First-principles data

formula; symmetry; theory; result
cubic Ni4LaCa; F-43m, cubic; r²SCAN; "nearest-neighbour spacing d(Ni–Ni) 2.54 Å; nearest-neighbour bond length d(Ca–Ni) 2.99 Å; nearest-neighbour bond length d(La–Ni) 2.99 Å"
orthorhombic Co6Zr3P5; Pmmn, orthorhombic; r²SCAN; "nearest-neighbour bond length d(Co–P) 2.18 Å; nearest-neighbour bond length d(Zr–P) 2.74 Å"
T′-neodymium cuprate; I4/mmm, tetragonal; r²SCAN; "nearest-neighbour bond length d(Cu–O) 1.97 Å; nearest-neighbour bond length d(Nd–O) 2.33 Å"
orthorhombic CuBa2Si3; Fmmm, orthorhombic; r²SCAN; "nearest-neighbour bond length d(Cu–Si) 2.40 Å; nearest-neighbour spacing d(Si–Si) 2.40 Å; nearest-neighbour bond length d(Ba–Si) 3.43 Å; nearest-neighbour bond length d(Ba–Cu) 3.48 Å"